At the r2SCAN meta-GGA level, Y4SrBa2O9 [R3] shows a unit cell volume (hexagonal axes, 48 atoms) of 801.1 Å³.
At the r2SCAN meta-GGA level, IrNbTaHf [F-43m] shows a volume of the conventional unit cell (16 atoms) of 276.0 Å³ and a volume per atom of 17.25 Å³.
According to r2SCAN+rVV10, HgLi2S2 [P-4m2] has a unit cell volume (Z = 1) of 96.75 Å³ and a volume per atom of 19.35 Å³.
At the SCAN level, niobium arsenide (NbAs) [P63/mmc] shows a cell volume of 71.00 Å³ and a number of atoms in the cell of 4.
At the r2SCAN+U level, TiNiSiO5 [C2/m] shows a cell volume V of 380.8 Å³ and a number of formula units Z of 4.
According to GGA-PBEsol, ZrHfCN [P4/mmm] has a volume of the unit cell (Z = 1) of 48.18 Å³.
At the GGA-PBE level, RuPb2O4 [I4/mmm] shows a unit cell volume (14 atoms) of 200.2 Å³.
According to r2SCAN meta-GGA, SnTi2CaSrO8 [Cm] has a volume of the conventional unit cell (26 atoms) of 348.7 Å³.
At the r2SCAN meta-GGA level, Ta6C2N [Pbcn] shows a volume of the conventional unit cell of 489.2 Å³ and a number of atoms in the cell of 36.
At the SevenNet-l3i5 (machine-learned potential) level, strontium pyrotantalate (Sr2Ta2O7) [C2/m] shows a cell volume V (22 atoms) of 402.6 Å³.
At the DFT-LDA level, W3Nb [P4/mmm] shows a conventional cell volume of 62.80 Å³ and a number of formula units Z of 1.
According to r2SCAN meta-GGA, Ga3Ti3C5 [P63/mmc] has a unit cell volume of 243.3 Å³, a number of formula units Z of 2 and a volume per atom of 11.06 Å³.
According to r2SCAN+D3(BJ)-ATM, sodium tetrathiotantalate (Na3TaS4) [I-42m] has a cell volume V of 440.5 Å³ and a number of atoms in the cell of 16.
At the r2SCAN meta-GGA level, Cm2O2(CN2) [P-3m1] shows a cell volume of 106.9 Å³ and a number of atoms in the cell of 7.
According to PET-OMat-S (machine-learned potential), PbSnO3 [R3m] has a cell volume (hexagonal axes) of 216.4 Å³ and a number of formula units Z of 3.
According to SevenNet-0 (machine-learned potential), AlTi2C MAX phase [P63/mmc] has a cell volume V of 111.7 Å³, a number of atoms in the cell of 8 and a volume per atom of 13.96 Å³.
According to GGA-PBEsol, Ni2Na [Fd-3m] has a volume of the conventional unit cell (24 atoms) of 324.5 Å³ and a volume per atom of 13.52 Å³.
According to CHGNet 0.3.0 (machine-learned potential), 27R-silicon carbide has a unit cell volume (hexagonal axes) of 566.8 Å³, a number of atoms in the cell of 54 and a volume per atom of 10.50 Å³.
According to r2SCAN meta-GGA, SnSr3BaS5 [Cm] has a conventional cell volume (20 atoms) of 566.6 Å³.
According to r2SCAN meta-GGA, silver aluminium telluride (AgAlTe2) [R-3m] has a unit cell volume (hexagonal axes) of 359.5 Å³ and a number of atoms in the cell of 12.
According to r2SCAN+rVV10, Na3LiTeO5 [P-1] has a volume of the conventional unit cell (20 atoms) of 229.8 Å³.
At the PET-OMat-S+D3(BJ) (machine-learned potential) level, magnesium gallium selenide (MgGa2Se4) [R-3m] shows a conventional cell volume (hexagonal axes, 21 atoms) of 506.2 Å³ and a volume per atom of 24.10 Å³.
At the MACE-MPA-0+D3(BJ) (machine-learned potential) level, ordered Sc0.75In0.25N [Pm-3m] shows a volume of the unit cell of 92.14 Å³, a number of atoms in the cell of 8 and a volume per atom of 11.52 Å³.
At the PET-OMat-S (machine-learned potential) level, Zn4PbTe5 [I-4m2] shows a unit-cell volume of 655.5 Å³ and a number of formula units Z of 2.
At the HSE06 hybrid DFT level, rock salt beryllium telluride shows a unit cell volume (Z = 4) of 151.4 Å³.
According to r2SCAN+U, V5O9 [P1] has a unit cell volume (Z = 2) of 283.9 Å³.
According to MACE-MPA-0 (machine-learned potential), Pd3LiNaO4 [Imm2] has a cell volume (Z = 2) of 219.0 Å³.
At the r2SCAN+rVV10 level, Na2ScIn3Te6 [I4/mcm] shows a volume of the conventional unit cell of 1516 Å³, a number of atoms in the cell of 48 and a volume per atom of 31.58 Å³.
According to r2SCAN meta-GGA, MnMgTe2 [I-42d] has a cell volume (Z = 4) of 522.1 Å³.
According to GGA-PBEsol, Ge4SSe3 [R-3m] has a conventional cell volume (hexagonal axes) of 500.5 Å³ and a number of formula units Z of 3.
According to GGA-PBEsol, In3Co2Hf3 [P-62m] has a unit cell volume of 143.7 Å³ and a number of atoms in the cell of 8.
At the GGA-PBEsol level, Ti6RuGa2 [P-62m] shows a cell volume of 142.9 Å³, a number of atoms in the cell of 9 and a volume per atom of 15.88 Å³.